{"compound": "BaAg2Al3", "space_group": "#191", "method": "r²SCAN", "bulk modulus B0 [GPa]": 68}
{"compound": "Fr2Np(AsO4)2", "space_group": "#141", "method": "r2SCAN+U", "μ0M [T]": 0.14}
{"compound": "Y5N4", "space_group": "#4", "method": "r²SCAN", "crystal density [g/cm^3]": 5.56, "E_compound − E_competing phases [meV/atom]": 15, "cohesion energy [eV atom⁻¹]": 6.14, "density of states at the Fermi level [per eV per atom]": 0.23}
{"compound": "manganese(II) metaphosphate (MnP2O6)", "space_group": "#15", "method": "r2SCAN+U", "minimum phosphorus–oxygen bond distance d_min [Å]": 1.48, "minimum manganese–oxygen bond distance d_min [Å]": 2.09}
{"compound": "SrCa2Te3", "space_group": "#164", "method": "MACE-MPA-0+D3(BJ) (machine-learned potential)", "min. optical phonon freq. at Γ (imag. as negative) [cm⁻¹]": 69.14}
{"compound": "P-3m1 SnSe2(0001) on Pmn21 Cu2HgSiSe4(010)", "method": "r2SCAN+rVV10", "interfacial work of separation [J/m²]": 0.334, "shortest distance across the interface [Å]": 2.45, "interfacial dipole [eV]": 0.474}
{"compound": "K2SrCeSe4", "space_group": "P2/m", "method": "r2SCAN+rVV10", "energy above the convex hull [meV/atom]": 13, "cohesion energy [eV atom⁻¹]": 4.26, "crystal density [g/cm^3]": 4.16}
{"compound": "La2CdCoO6", "space_group": "#148", "method": "r2SCAN+U", "mean atoms-in-molecules (AIM) charge on La [e]": 2.15, "mean atoms-in-molecules (AIM) charge on Cd [e]": 1.30, "mean atoms-in-molecules (AIM) charge on Co [e]": 1.68, "mean atoms-in-molecules (AIM) charge on O [e]": -1.21}
{"compound": "WC-type niobium nitride", "space_group": "#187", "method": "r²SCAN", "elongation of the equilibrium crystal shape": 1.12, "degree of flatness of the equilibrium particle shape": 1, "weighted surface energy of the Wulff shape [J/m²]": 3.03, "E_form (5 nm NP) [eV atom⁻¹]": -1.079, "equilibrium crystal shape (ECS) sphericity Ψ": 0.98}
{"compound": "ordered Ag2Te0.5Se0.5", "space_group": "#38", "method": "r²SCAN", "Ag-4d N(EF) per eV per Ag atom": 0.004, "Te-5s N(EF) per eV per Te atom": 0.00, "Te-5p N(EF) per eV per Te atom": 0.025, "Se-4p N(EF) per eV per Se atom": 0.026}
{"compound": "(2 2 1)-oriented Mn2FeGe3 surface", "space_group": "#65", "method": "r²SCAN", "surface energy σ [J/m²]": 1.41}
{"compound": "BaCuGaF6", "space_group": "#5", "method": "r2SCAN+SOC", "bandgap (r2SCAN, SOC included) [eV]": 1.76}
{"compound": "FePtF6", "space_group": "P-31c", "system": "no spin", "method": "HSE06", "average volume per atom [A^3/atom]": 11.3}
{"compound": "CdZnSeTe", "space_group": "#160", "system": "(10-10) biaxial strain, ε = -0.8%", "method": "r²SCAN", "unit-cell edge length a [Å]": 4.347, "c-axis length [Å]": 21.02, "crystal density [g/cm^3]": 5.609, "mean nearest-neighbor separation [Å]": 2.544, "shortest Se–X distance (X in the first shell) [Å]": 2.441, "longest Se bond length in the first coordination shell [Å]": 2.655}
{"compound": "Mg2Pd4CuSb", "space_group": "#166", "system": "121Sb Mössbauer spectrum", "method": "r²SCAN", "Sb IS vs. InSb [mm/s]": 2.04, "Mössbauer quadrupole coupling of antimony [mm/s]": 0.11}
{"compound": "HfTaSi2As2", "space_group": "P4mm", "method": "r²SCAN", "wavelength of the dip in R(λ) [nm]": 670, "R at the reflectance dip [%]": 42}
{"compound": "Ba4HfNb9O18", "space_group": "#123", "method": "r²SCAN", "CIELAB lightness": 66, "redness (a*)": -3, "CIELAB b* (+ yellow, − blue)": 16, "metric chroma C*ab": 16}
{"compound": "tetragonal Ga2AsP(001) [zincblende (100)]/tetragonal SnF4(001) junction, coincidence cell 2", "method": "r2SCAN+rVV10", "interfacial work of separation [J/m²]": 0.513, "shortest distance across the interface [Å]": 2.17, "interfacial dipole [eV]": -1.81}
{"compound": "α-SnS", "space_group": "Pnma", "method": "r2SCAN+rVV10", "Vzz at the Sn nucleus [×10²¹ V/m²]": -12.1, "asymmetry parameter of the electric field gradient at Sn": 0.32, "Vzz at the S nucleus [×10²¹ V/m²]": -3.78, "asymmetry parameter of the electric field gradient at S": 0.23, "magnitude of the S quadrupole coupling constant [MHz]": 6.34, "highest-frequency S NQR line [MHz]": 3.19}
{"compound": "sphalerite (zinc sulfide)", "method": "r²SCAN", "bulk modulus B0 [GPa]": 78, "observed": "bulk modulus 77 GPa (zincblende, low-temperature limit)"}
{"compound": "Ag2MgGeSe2Te2", "space_group": "#1", "method": "PET-MAD-S 1.6 (machine-learned potential)", "bulk modulus B0 [GPa]": 41}
{"compound": "MgCd2AsClI2", "space_group": "#6", "system": "lattice fixed to that of MgZn2AsClI2", "method": "PBEsol", "min. optical phonon freq. at Γ (imag. as negative) [cm⁻¹]": 10.75}
{"compound": "Ca3UTi4O12", "space_group": "#6", "method": "r2SCAN+U", "calculated bandgap [eV]": 0.00}
{"compound": "AuSb3Se3", "space_group": "#11", "system": "bismuth at the antimony position (BiSb) (next to 2 Au and 3 Se), on 1 of 12 sublattice sites", "method": "r²SCAN", "ΔE_sub [eV]": -0.06}
{"compound": "GaGeBr", "space_group": "#63", "method": "r2SCAN+rVV10", "elastic stiffness C11 [GPa]": 102, "elastic stiffness C12 [GPa]": 11.5, "elastic stiffness C13 [GPa]": 5.0, "elastic stiffness C22 [GPa]": 26.0, "elastic stiffness C23 [GPa]": 18.1, "elastic stiffness C33 [GPa]": 78.9}
{"compound": "strontium gallate (SrGa2O4)", "space_group": "#4", "method": "r²SCAN", "remark": "signs depend on the cell's orientation", "Pockels coefficient r32 [pm/V]": -1.29, "Pockels coefficient r22 [pm/V]": -0.82, "Pockels coefficient r12 [pm/V]": -0.80, "Pockels coefficient r52 [pm/V]": 0.78, "Pockels coefficient r43 [pm/V]": -0.69, "Pockels coefficient r61 [pm/V]": 0.42}
{"compound": "Sc2PdCuGa4", "space_group": "#38", "method": "r²SCAN", "phonon energy ħω below which 50% of the resistivity ρ(77 K) arises [meV]": 14}
{"compound": "K2LiInAs2", "space_group": "#64", "system": "lithium vacancy (VLi), defect formation energy minimized over growth conditions", "method": "r2SCAN+rVV10 with HSE06 band edges", "E_f(q = 0, EF = E_VBM) [eV]": 1.07, "E_f(q = -1, EF = E_VBM) [eV]": 1.14}
{"compound": "Te0.73As0.1Ge0.09In0.08 glass", "method": "r2SCAN+rVV10", "remark": "a learned potential made the glass", "volumetric mass density [g/cm^3]": 5.55}
{"compound": "Ca2NpVO6", "space_group": "#14", "method": "r2SCAN shifted to the HSE06 gap", "calculated onset energy in excess of the band gap Eg [eV]": 0.22, "energy at which direct absorption first reaches 10 per micrometre [eV]": 2.27, "589 nm absorption coefficient due to k-conserving transitions [per μm]": 0.33, "ideal solar conversion efficiency of a 0.5 micron thick PV cell without phonon-assisted absorption [%]": 17.6}
{"compound": "Ba3LaAl8", "space_group": "#160", "method": "r²SCAN", "Al–Al nearest-neighbor distance [Å]": 2.92, "minimum lanthanum–aluminum bond distance d_min [Å]": 3.42, "minimum barium–aluminum bond distance d_min [Å]": 3.43}
{"compound": "L21 SmAg2In", "method": "r²SCAN", "remark": "without LO-TO splitting", "highest-frequency Γ mode without LO–TO splitting [cm⁻¹]": 134}